At the r2SCAN+rVV10 level, tetragonal PrPt2B2C (I4/mmm) shows a unit cell volume of 159.1 Å³, a number of atoms in the cell of 12 and a volume per atom of 13.26 Å³.
At the MACE-MPA-0 (machine-learned potential) level, MnP-type vanadium monoarsenide shows a volume of the conventional unit cell of 121.6 Å³ and a number of atoms in the cell of 8.